Q: What does the study of a defect in DD-RSH-CAM (with r2SCAN's lattice and size correction) give for the Vac<sub>N</sub> defect in CuGaAlPN<sub>4</sub> in #82?
A: The donor ionisation energy E<sub>C</sub> − E<sub>D</sub> calculated with DD-RSH-CAM is 1.91 eV, the defect acceptor ionization energy E<sub>A</sub> − E<sub>V</sub> from DD-RSH-CAM is 2.47 eV and the DD-RSH-CAM depth of the defect's deepest level from the nearer band edge is 1.91 eV.

Q: What does a hydrogen-like model (on r2SCAN+rVV10's band mass) give for the Bi<sub>i</sub> defect in stibnite-type BiSbSe<sub>3</sub> (remark: a hydrogen-like estimate)?
A: The donor ionisation energy E<sub>C</sub> − E<sub>D</sub> calculated with DD-RSH-CAM is 0.00 eV.